Calculated properties

Crystal & Space group & Theory & Remark & Result \\
\hline
MgY2Se4 & Aem2 & DFT-r2SCAN & - & unit-cell volume 926.7 Å³; number of atoms in the cell 28 \\
AlGaCu2S4 & Fmm2 & SevenNet-0 (machine-learned potential) & - & volume of the unit cell 604.4 Å³; number of atoms in the cell 32 \\
Al3NO3 & R-3m & DFT-r2SCAN & - & cell volume (hexagonal axes, 42 atoms) 381.3 Å³ \\
anti-Ruddlesden-Popper Ca4Sb2O & I4/mmm & RPBE & - & unit cell volume (Z = 2) 374.2 Å³ \\
Mo2O3 & R-3c & DFT-PBEsol & - & unit cell volume (hexagonal axes) 309.1 Å³; number of formula units Z 6 \\
Ga2B2N2SbAs & Cm & BEEF-vdW & - & volume of the conventional unit cell (Z = 2) 231.3 Å³ \\
RuMgO3 & P6_322 & DFT-PBEsol & - & cell volume V 108.7 Å³; number of formula units Z 2 \\
Ga9Ag2Ca3 & Immm & DFT-r2SCAN & - & volume of the conventional unit cell (28 atoms) 538.7 Å³; volume per atom 19.24 Å³ \\
CaRuO3 & Pnma & DFT-PBEsol & doubtful & cell volume V 221.8 Å³; number of atoms in the cell 20; volume per atom 11.09 Å³ \\
Ba2MgF6 & P-3m1 & DFT-PBEsol & - & volume of the conventional unit cell 126.3 Å³; number of formula units Z 1 \\
Al2PAs & Pm & GFN1-xTB (tight binding) & - & conventional cell volume (12 atoms) 257.5 Å³ \\
CdZn7S7Se & P3m1 & DFT-PBEsol & - & volume of the conventional unit cell (16 atoms) 323.4 Å³; volume per atom 20.21 Å³ \\